## Ni₄GaSi (Pmc2₁, No. 26)
DFT-r2SCAN results
orbital-resolved DOS at EF for Ni 3d (eV⁻¹ per Ni atom): 0.38
orbital-resolved DOS at EF for Ga 4s (eV⁻¹ per Ga atom): 0.020
orbital-resolved DOS at EF for Ga 4p (eV⁻¹ per Ga atom): 0.18
orbital-resolved DOS at EF for Si 3p (eV⁻¹ per Si atom): 0.19

## FeSn3Se (Pm-3m)
r2SCAN shifted to the HSE06 gap results
n∞: 4.08
clamped-ion dielectric permittivity ε(∞): 16.6
real part of the complex refractive index at 589 nm: 5.31
E_onset (direct absorption, α = 1/μm): 1.38 eV
theoretical absorption edge offset above Eg: 0.52 eV
E_onset (direct absorption, α = 10/μm): 2.26 eV

## orthorhombic BiTaO₄, Cr_Ta
r2SCAN with HSE06 band edges results
N_unpaired (q = +1): 0.00
N_unpaired (q = 0): 1
N_unpaired (q = -1): 2
N_unpaired (q = -2): 3

## Ag₂ZnSnSe₂Te₂ (C2, No. 5)
DFT-PBEsol results
E_form: -0.22 eV per atom

## HfRu on InP(110)
r2SCAN with HSE06 band edges results
remark: this method failed its lab check
Schottky barrier height for electrons: 0.37 eV
Schottky barrier height for holes: 0.96 eV

## Sn₇SBr₁₂ (R-3, No. 148)
r2SCAN+rVV10 results
average volume per atom: 34.0 Å3/atom

## Ba₂Pd₄PtSb₃ (P-4m2, No. 115)
DFT-r2SCAN results
imaginary dielectric function ε2 (interband only) at 0.5 eV: 59
imaginary dielectric function ε2 (interband only) at 0.75 eV: 27
imaginary dielectric function ε2 (interband only) at 1 eV: 16
imaginary dielectric function ε2 (interband only) at 1.25 eV: 16
imaginary dielectric function ε2 (interband only) at 1.5 eV: 16
imaginary dielectric function ε2 (interband only) at 2 eV: 12

## CaPtMnSi2 (I-4m2)
DFT-r2SCAN results
density of electronic states g(E) within roughly 0.2 eV on either side of the Fermi level: 0.398 states/eV per atom
spin polarisation in the vicinity of the Fermi level: 28.99 %
largest on-site spin moment: 3.572 Bohr magnetons

## Ta₄AlP (P4/mcc, No. 124)
DFT-r2SCAN results
avg. Bader vol. (Ta): 17.0 Å³
avg. Bader vol. (Al): 14.0 Å³
avg. Bader vol. (P): 15.7 Å³

## C₆H₁₆Cl₆N₄O₄Re (P-1, No. 2)
r2SCAN+rVV10 results
effective electron mass along a direction 11° from [010]: 5.5 mₑ
conduction-band effective mass at 21° from the a axis: 9.2 mₑ

## YCr₃(BO₃)₄ (R32, No. 155)
r2SCAN+U results
mean Bader charge on yttrium atoms: 2.33 e
mean Bader charge on chromium atoms: 1.96 e
mean Bader charge on boron atoms: 2.43 e
mean Bader charge on oxygen atoms: -1.49 e

## Bi₁₀O₁₂(SeO₄)₃ (C2, No. 5)
DFT-r2SCAN results
upper-bound estimate of the polarization reversal barrier Eb: 89.0 meV atom⁻¹
upper limit on the depth of the polar energy well: 89.0 meV atom⁻¹
upper limit of the intrinsic coercive field: 149 MV/cm
energy of the nonpolar reference structure relative to the polar phase: 89.0 meV atom⁻¹

## YHf₅N₄ (C2/m, No. 12)
DFT-r2SCAN results
E_form: -1.50 eV per atom

## Li₄SrAs₂ (R-3m, No. 166)
PET-OMAD-S+D3(BJ) (machine-learned potential) results
E_form: -0.92 eV per atom

## Ti3SiN2 (P63/mmc)
DFT-r2SCAN results
orbital-resolved DOS at EF for Ti 3d (eV⁻¹ per Ti atom): 0.62
orbital-resolved DOS at EF for Si 3p (eV⁻¹ per Si atom): 0.19
orbital-resolved DOS at EF for N 2p (eV⁻¹ per N atom): 0.087

## ordered BaZr₀.₂₅Ti₀.₇₅O₃ (R-3m, No. 166)
DFT-r2SCAN results
pressure shift rate of the highest-frequency vibrational mode: 8.5 cm-1/GPa
Grüneisen constant of the highest-frequency vibration: 1.40
lowest Grüneisen parameter among modes from 50 cm-1 upward: -2.7
bulk modulus of elasticity: 137 GPa